formula, space group, functional, remark, result
zirconium niobium telluride (Zr3NbTe8), R-3m, r2SCAN+D3(BJ), -, "conventional cell volume (hexagonal axes, 36 atoms) 1101 Å³"
LaLuB4C4, P4/m, PET-OMat-S (machine-learned potential), -, conventional cell volume 107.1 Å³; number of formula units Z 1; volume per atom 10.71 Å³
BaTiO3, C2/m, r2SCAN+D3(BJ)-ATM, -, conventional cell volume (Z = 4) 325.8 Å³
intermetallic BaMgAgAl, R3m, DFT (PBEsol), -, conventional cell volume (hexagonal axes) 340.5 Å³; number of formula units Z 3
NbPd3, Pmmn, DFT (PBEsol), -, conventional cell volume (Z = 2) 119.7 Å³; volume per atom 14.96 Å³
CaRhO3, R-3, DFT (r2SCAN), -, conventional cell volume (hexagonal axes) 372.0 Å³; number of formula units Z 6
intermetallic AlNi, P4/mmm, DFT (r2SCAN), -, conventional cell volume 23.42 Å³; number of atoms in the cell 2; volume per atom 11.71 Å³
WRu2Si, P4/mmm, DFT (PBEsol), -, conventional cell volume (Z = 1) 53.37 Å³; volume per atom 13.34 Å³
Mn2ScYCSi2, Cm, r2SCAN+rVV10, -, conventional cell volume (14 atoms) 208.8 Å³
InS, R3m, DFT-LDA, -, conventional cell volume (hexagonal axes) 299.6 Å³; number of atoms in the cell 12
potassium cadmium titanium oxide (K2CdTiO4), I-4, vdW-DF3-opt2, -, conventional cell volume (16 atoms) 274.5 Å³
Nb2ZrHf3C3N3, Pm, DFT (PBE), -, conventional cell volume 142.3 Å³; number of atoms in the cell 12; volume per atom 11.86 Å³
strontium tantalum sulfide (SrTa4S8), C2/m, DFT (r2SCAN), -, conventional cell volume 595.1 Å³; number of atoms in the cell 26; volume per atom 22.89 Å³
IrCoSi2, Pmc21, PET-OMat-S (machine-learned potential), -, conventional cell volume (8 atoms) 103.7 Å³; volume per atom 12.96 Å³
zinc(II) sulfide, P42/mnm, hybrid DFT (HSE06), -, conventional cell volume (8 atoms) 167.9 Å³
Pd6AuTe, Fm-3m, DFT (r2SCAN), -, conventional cell volume 512.6 Å³; number of atoms in the cell 32
Ag15Ge2P15N32, P2, r2SCANh, -, conventional cell volume (64 atoms) 710.4 Å³
intermetallic NaLi3Pt2Bi2, Pmm2, DFT (r2SCAN), -, conventional cell volume 290.4 Å³; number of formula units Z 2
FeN, Fm-3m, SevenNet-l3i5 (machine-learned potential), not the ground state, conventional cell volume (8 atoms) 68.18 Å³
Bi4Te4I3Cl, Cm, DFT-LDA, -, conventional cell volume 846.1 Å³; number of formula units Z 2
copper germanide (Cu2Ge), P-62m, PET-OMat-S (machine-learned potential), -, conventional cell volume 121.5 Å³; number of atoms in the cell 9
Ta2W4Mo, R-3m, SOGGA, -, conventional cell volume (hexagonal axes) 336.7 Å³; number of atoms in the cell 21
Ba3MgTa2Se9, P-3m1, DFT (r2SCAN), -, conventional cell volume 409.5 Å³; number of formula units Z 1
intermetallic GdFeNi2, R-3m, DFT (r2SCAN), -, "conventional cell volume (hexagonal axes, Z = 9) 539.3 Å³; volume per atom 14.98 Å³"
BaI4, C2/m, r2SCAN+rVV10, -, conventional cell volume (Z = 2) 470.8 Å³; volume per atom 47.08 Å³
vanadium zinc oxide (V4Zn2O9), P1, PBE+U, -, conventional cell volume 319.8 Å³; number of formula units Z 2
Si6MoWCo4, I4/mmm, DFT (r2SCAN), -, conventional cell volume (24 atoms) 277.9 Å³
Ag2Pt5, I4/mmm, N12, -, conventional cell volume (14 atoms) 218.7 Å³
yttrium nickel gallium oxide (Y2Ni2Ga2O9), Pbam, PBE+U, -, conventional cell volume 384.3 Å³; number of formula units Z 2; volume per atom 12.81 Å³
body-centered cubic vanadium metal, -, DFT (PBEsol), -, conventional cell volume (2 atoms) 25.90 Å³; volume per atom 12.95 Å³
MnCuSbO4, Imma, r2SCAN+U, -, conventional cell volume (28 atoms) 349.4 Å³
barium lanthanum copper sulfide (BaLa2CuS5), I4/mcm, DFT (r2SCAN), -, conventional cell volume (Z = 4) 856.6 Å³; volume per atom 23.79 Å³